crystal & space group & case & theory & remark & result & observed \\
\hline
ordered AlSb$_{0.5}$P$_{0.5}$ & P$\bar{4}$m2, #115 & - & r2SCAN+rVV10 & - & rms vibrational amplitude of aluminum in the c direction at 298 K 0.095 angstrom; u$_{rms}$ of Al perpendicular to c at 298 K 0.095 angstrom; rms vibrational amplitude of antimony in the c direction at 298 K 0.088 angstrom; u$_{rms}$ of Sb perpendicular to c at 298 K 0.092 angstrom; rms vibrational amplitude of phosphorus in the c direction at 298 K 0.090 angstrom; u$_{rms}$ of P perpendicular to c at 298 K 0.088 angstrom & - \\
a-ITO (In:Sn = 60:40) & - & - & r2SCAN+rVV10 & a learned potential made the glass; this method failed its lab check; its conductivities tend to be low & vibrational thermal conductivity at 100 K in the Allen–Feldman model 0.447 W m-1 K-1; vibrational thermal conductivity at 150 K in the Allen–Feldman model 0.590 W m-1 K-1; vibrational thermal conductivity at 200 K in the Allen–Feldman model 0.690 W m-1 K-1; vibrational thermal conductivity at 250 K in the Allen–Feldman model 0.760 W m-1 K-1; vibrational thermal conductivity at 400 K in the Allen–Feldman model 0.867 W m-1 K-1; vibrational thermal conductivity at 500 K in the Allen–Feldman model 0.899 W m-1 K-1 & - \\
Ta$_{2}$Co & I4/mcm, #140 & (100)-oriented surface, 9.1 Å film & r2SCAN+rVV10 & - & surface energy σ 3.50 J/m² & - \\
beta-MoGe$_{2}$ & - & - & r²SCAN & - & bulk resistivity times mean free path along the axis where the product is largest 64.7 ×10⁻¹⁶ Ω m² & - \\
Ti2WMoC3 & Cm & - & r²SCAN & metallic, and in good metals electrons carry most of the heat & Pugh's ratio B/G 1.54; longitudinal wave velocity 7.32 km/s; S-wave velocity V$_{S}$ 4.32 km/s; average speed of sound 4.78 km/s; Debye temperature (Θ$_{D}$) 635 K; lower limit of lattice thermal conductivity 1.8 W m-1 K-1 & - \\
Mg$_{2}$Si & Fm$\bar{3}$m, #225 & +3% biaxial strain in the (110) plane, other dimensions held & HSE06 & - & computed band gap 0.46 eV & unstrained Mg2Si (antifluorite, Fm-3m): band gap = 0.77 eV (0 K) \\
CeCu5Sn & Pnma & - & r²SCAN & - & number of 5d electrons per cerium atom in filled states 2.6; band center ε_5d − E$_{F}$ of occupied Ce states -2.97 eV; number of 4f electrons per cerium atom in filled states 1.2; band center ε_4f − E$_{F}$ of occupied Ce states -0.41 eV; number of 3d electrons per copper atom in filled states 9.7; band center ε_3d − E$_{F}$ of occupied Cu states -3.17 eV & - \\
Na$_{2}$BaCuF$_{8}$ & P$\bar{1}$, #2 & - & HSE06 & - & computed direct band gap 3.57 eV & - \\